MoS2, doped with 10^19.5 cm⁻³ Ta, grown at 925 °C with anion share 0.7 and 10^−3.5 bar of hydrogen, annealed at 425 °C / VASP (PBEsol with hybrid band edges) (remark: hydrogen from H2 or its compound with the anion, whichever gives it the lower chemical potential) / log10 p (cm^-3): 18.20 / common logarithm of the solubility per cubic centimeter: 20.57 / supersaturation (μ − μ_sat): -0.643 eV
As-doped ZnTe (10^17.5 cm⁻³) grown at 700 °C with an anion share of 0 / VASP (PBEsol) / log10 p (cm^-3): 17.49 / common logarithm of the compensating charge per cubic centimetre: 12.55 / supersaturation (μ − μ_sat): -1.03 eV